{"formula": "hP12-B₂W", "sg": "P6₃/mmc, No. 194", "xc": "BLYP", "unit cell volume [Å³]": 114.1, "number of formula units Z": 4}
{"formula": "monoclinic Mo₂NbO₈Ti", "sg": "C2/m, No. 12", "xc": "DFT (PBE)", "remark": "not the ground state", "unit cell volume [Å³]": 273.6, "number of formula units Z": 2}
{"formula": "orthorhombic CrCuK₄S₄", "sg": "I222, No. 23", "xc": "DFT (PBEsol)", "cell volume V [Å³]": 498.4, "number of formula units Z": 2}
{"formula": "orthorhombic LaRe₂Si₂", "sg": "Imma, No. 74", "xc": "DFT (PBE)", "unit-cell volume (20 atoms) [Å³]": 373.0}
{"formula": "Ni3Ge4", "sg": "C2/m", "xc": "DFT (PBEsol)", "unit-cell volume (Z = 2) [Å³]": 199.2}
{"formula": "cubic Cd₂CrO₄", "sg": "Fd3̄m, No. 227", "xc": "DFT (PBE)", "unit cell volume (56 atoms) [Å³]": 769.4}
{"formula": "hexagonal IK", "sg": "P6₃/mmc, No. 194", "xc": "r²SCAN+rVV10", "volume of the conventional unit cell [Å³]": 215.4, "number of formula units Z": 2, "volume per atom [Å³]": 53.85}
{"formula": "V3Cr2", "sg": "I4/mmm", "xc": "BEEF-vdW", "unit cell volume [Å³]": 126.0, "number of atoms in the cell": 10, "volume per atom [Å³]": 12.60}
{"formula": "monoclinic CGeLi₄O₆", "sg": "C2, No. 5", "xc": "DFT (PBEsol)", "volume of the conventional unit cell [Å³]": 234.5, "number of atoms in the cell": 24, "volume per atom [Å³]": 9.769}
{"formula": "tetragonal Li₂Ni₃Ti", "sg": "P4/mmm, No. 123", "xc": "DFT (LDA)", "unit-cell volume [Å³]": 66.38, "number of formula units Z": 1, "volume per atom [Å³]": 11.06}
{"formula": "cubic CaNaSb", "sg": "F4̄3m, No. 216", "xc": "DFT (r2SCAN)", "cell volume V (Z = 4) [Å³]": 399.7}
{"formula": "WOS", "sg": "P-6m2", "xc": "rev-vdW-DF2", "conventional cell volume (Z = 2) [Å³]": 87.75}
{"formula": "Au3GaSn2", "sg": "I4/mmm", "xc": "DFT (r2SCAN)", "conventional cell volume (Z = 2) [Å³]": 262.7}
{"formula": "tetragonal Ag₈Al₇BiCd₁₆S₃₂", "sg": "I4̄2m, No. 121", "xc": "r²SCANh", "volume of the unit cell [Å³]": 3025, "number of formula units Z": 2}
{"formula": "Y3NiZn2Al3", "sg": "P-62m", "xc": "DFT (r2SCAN)", "cell volume (Z = 1) [Å³]": 175.3, "volume per atom [Å³]": 19.48}
{"formula": "trigonal GaIn₅Sb₆", "sg": "P3m1, No. 156", "xc": "DFT (r2SCAN)", "volume of the conventional unit cell [Å³]": 410.7, "number of atoms in the cell": 12, "volume per atom [Å³]": 34.22}